Computed values

## Tm2O2(CN2) (P-3m1)
DFT-r2SCAN results
constant-volume specific heat (Cv, 298 K): 0.306 J/(g K)

## LiCaCrF6 (P-31c)
r2SCAN+U results
constant-volume specific heat (Cv, 298 K): 0.865 J/(g K)

## NH$_4$NaPO$_3$F·H$_2$O (Pc)
r2SCAN+rVV10 results
constant-volume specific heat (Cv, 298 K): 1.15 J/(g K)

## MnCoMg$_{14}$O$_{16}$ (P4/mmm)
r2SCAN+U results
constant-volume specific heat (Cv, 298 K): 0.843 J/(g K)

## Mn$_2$Mg$_3$O$_8$ (Cmce)
r2SCAN+U results
constant-volume specific heat (Cv, 298 K): 0.756 J/(g K)

## CdAg$_2$GeS$_4$ (Pmn2$_1$)
DFT-r2SCAN results
constant-volume specific heat (Cv, 298 K): 0.347 J/(g K)

## FeO (iron(II) oxide) (C2/c)
r2SCAN+U results
constant-volume specific heat (Cv, 298 K): 0.583 J/(g K)

## KSnC$_2$O$_4$F (P2$_1$/c)
r2SCAN+rVV10 results
constant-volume specific heat (Cv, 298 K): 0.584 J/(g K)

## CrNaGe$_2$O$_6$ pyroxene
r2SCAN+U results
constant-volume specific heat (Cv, 298 K): 0.574 J/(g K)

## FeGa$_3$ (iron trigallide) (P4$_2$/mnm)
DFT-r2SCAN results
constant-volume specific heat (Cv, 298 K): 0.348 J/(g K)

## La(CO$_3$)(OH) (lanthanum hydroxycarbonate) (P2$_1$2$_1$2$_1$)
DFT-r2SCAN results
constant-volume specific heat (Cv, 298 K): 0.504 J/(g K)

## CdPb$_2$Br$_6$ (P$\bar{3}$)
r2SCAN+rVV10 results
constant-volume specific heat (Cv, 298 K): 0.219 J/(g K)

## ScY$_2$LaSe$_6$ (R3)
r2SCAN+rVV10 results
constant-volume specific heat (Cv, 298 K): 0.287 J/(g K)

## ScPS$_4$ (scandium thiophosphate) (P$\bar{1}$)
r2SCAN+rVV10 results
constant-volume specific heat (Cv, 298 K): 0.620 J/(g K)

## V$_2$SnSrO$_8$ (C2/c)
DFT-r2SCAN results
constant-volume specific heat (Cv, 298 K): 0.503 J/(g K)

## Ba$_3$B$_2$N$_4$ (barium nitridoborate) (P2$_1$2$_1$2$_1$)
DFT-r2SCAN results
constant-volume specific heat (Cv, 298 K): 0.345 J/(g K)

## MnMgY$_2$O$_6$ (P2$_1$/c)
r2SCAN+U results
constant-volume specific heat (Cv, 298 K): 0.532 J/(g K)

## LaS$_2$ (lanthanum disulfide) (Pnma)
DFT-r2SCAN results
constant-volume specific heat (Cv, 298 K): 0.340 J/(g K)

## wadsleyite (magnesium orthosilicate)
DFT-r2SCAN results
constant-volume specific heat (Cv, 298 K): 0.818 J/(g K)

## BaB$_2$Se$_4$ (Cc)
r2SCAN+rVV10 results
constant-volume specific heat (Cv, 298 K): 0.306 J/(g K)

## RbBa4Sb3O (I4/mcm)
r2SCAN+rVV10 results
constant-volume specific heat (Cv, 298 K): 0.214 J/(g K)

## NiSnO3 (R-3)
r2SCAN+U results
constant-volume specific heat (Cv, 298 K): 0.423 J/(g K)

## Pt$_3$NiCaO$_8$ (R$\bar{3}$m)
r2SCAN+U results
constant-volume specific heat (Cv, 298 K): 0.293 J/(g K)

## GaMgAgSe$_3$ (Cm)
r2SCAN+rVV10 results
constant-volume specific heat (Cv, 298 K): 0.321 J/(g K)

## PbBiO$_5$P (P$\bar{1}$)
DFT-r2SCAN results
constant-volume specific heat (Cv, 298 K): 0.281 J/(g K)

## K2Al2Sb2O7 (P-3m1)
DFT-r2SCAN results
constant-volume specific heat (Cv, 298 K): 0.503 J/(g K)

## AlAgTeSe (Cc)
r2SCAN+rVV10 results
constant-volume specific heat (Cv, 298 K): 0.273 J/(g K)

## RuMg$_2$O$_4$ (P4$_1$22)
DFT-r2SCAN results
constant-volume specific heat (Cv, 298 K): 0.599 J/(g K)

## ZrFe$_2$O$_5$ (Cmcm)
r2SCAN+U results
constant-volume specific heat (Cv, 298 K): 0.542 J/(g K)

## MgAgF$_3$ (Pnma)
DFT-r2SCAN results
constant-volume specific heat (Cv, 298 K): 0.570 J/(g K)

## Zn$_2$P$_2$S$_6$ (zinc phosphorus trisulfide) (R$\bar{3}$)
r2SCAN+rVV10 results
constant-volume specific heat (Cv, 298 K): 0.555 J/(g K)

## GaNi$_2$Ti$_2$Sb (I$\bar{4}$2d)
DFT-r2SCAN results
constant-volume specific heat (Cv, 298 K): 0.339 J/(g K)